Simulation summary

crystal & space group & theory & electronic permittivity in HSE06 \\
\hline
sodium perrhenate (NaReO$_4$) & I4$_1$/a, no. 88 & HSE06, on the structure from r²SCANh & 2.83 \\